DFT results

Calculations on CrPt2 (P4/mmm) with r2SCAN yield an average volume per atom of 15 Å^3/atom. Calculations on Ca4Sb2S (I4/mmm) with LDA yield an average volume per atom of 29 Å^3/atom. With r2SCAN, we obtain for ZnGa2SiO6 (P2_1/c, monoclinic) an average volume per atom of 10 Å^3/atom. With r2SCAN+rVV10, we obtain for Gd6RhCl10 (P-1, triclinic) an average volume per atom of 28 Å^3/atom.